Compound  Space group  Functional  Result
Mo2Be10C7  R-3m  DFT-r2SCAN  density ρ 4.31 g/cm^3; energy relative to the most stable decomposition products 1 meV atom⁻¹; cohesion energy 5.66 eV atom⁻¹
MnSrAs2  P4/nmm  DFT-r2SCAN  density ρ 5.24 g/cm^3; energy relative to the most stable decomposition products 24 meV atom⁻¹; cohesion energy 3.60 eV atom⁻¹; total DOS at the Fermi energy 0.17 per eV per atom
Be4FeV  P-3m1  DFT-r2SCAN  density ρ 4.30 g/cm^3; energy relative to the most stable decomposition products 17 meV atom⁻¹; cohesion energy 4.33 eV atom⁻¹; total DOS at the Fermi energy 0.24 per eV per atom
InTlCl2  P21/m  r2SCAN+rVV10  density ρ 5.59 g/cm^3; cohesion energy 3.00 eV atom⁻¹
GaLiSi2N4  Pmn21  r2SCAN+rVV10  density ρ 3.99 g/cm^3; energy relative to the most stable decomposition products 43 meV atom⁻¹; cohesion energy 5.35 eV atom⁻¹
FeBr2Cl  C2/c  r2SCAN+U+rVV10  density ρ 4.33 g/cm^3; energy relative to the most stable decomposition products 87 meV atom⁻¹
Cd2La4Sr  I4/mmm  DFT-r2SCAN  density ρ 6.01 g/cm^3; cohesion energy 3.01 eV atom⁻¹
MnTlLiF6  P312  r2SCAN+U  density ρ 5.54 g/cm^3; energy relative to the most stable decomposition products 57 meV atom⁻¹
VMnF6  P42nm  r2SCAN+U  density ρ 3.39 g/cm^3; energy relative to the most stable decomposition products 33 meV atom⁻¹
ZnNdCsSe3  Cmcm  DFT-PBE  density ρ 4.87 g/cm^3
Al2Ba3Si3  P-62c  DFT-r2SCAN  density ρ 3.60 g/cm^3; energy relative to the most stable decomposition products 117 meV atom⁻¹; cohesion energy 3.78 eV atom⁻¹; total DOS at the Fermi energy 0.40 per eV per atom
HfCu2Si2  I4/mmm  DFT-r2SCAN  density ρ 8.57 g/cm^3; cohesion energy 5.09 eV atom⁻¹; total DOS at the Fermi energy 0.209 per eV per atom